First-principles data

When YTh2 [#187] is calculated with r²SCAN, the unit-cell volume (Z = 4) is 387.7 Å³.

We ran HSE06 on MoSnO4 [#198] and found that its unit-cell volume (24 atoms) is 433.0 Å³.

When ordered Ga0.5Al0.5N [#123] is calculated with SevenNet-0+D3(BJ) (machine-learned potential), the unit-cell volume is 35.31 Å³ and the number of atoms in the cell is 4.

We ran r2SCAN+rVV10 on hafnium tritelluride [#11] and found that its unit-cell volume is 232.9 Å³ and its number of formula units Z is 2.